compound & space group & system & functional & result \\
\hline
As1 Br1 Zn2 & R3m, rhombohedral & two-dimensional structure, 1L & PBE+D3(BJ) & cleavage energy 0.30 J/m2 \\
IrAgCu2 & I-4m2 & - & PBEsol & mean atomic volume 13.4 Å³/atom \\